First-principles data

LiTlScCl₅ in C2/c was studied in r2SCAN+rVV10, where its occupation n_6s per Tl atom equals 2.0, its mean energy of the filled thallium 6s states measured from the valence band edge equals -2.76 eV, its occupation n_6p per Tl atom equals 0.7, its occupation n_3d per Sc atom equals 1.5, its occupation n_3p per Cl atom equals 5.5 and its mean energy of the filled chlorine 3p states measured from the valence band edge equals -2.02 eV.
Within DFT-r2SCAN, Hf₆NiAl₂ in P6̄2m is found to have a width of the hyperbolic energy window of 0.00 eV, a metric chroma (C*) of 1, a L* value of 78, a red–green coordinate a* of -1, a color coordinate b* of 0.0 and a smallest eigenvalue of the plasma frequency tensor of 1.91 eV.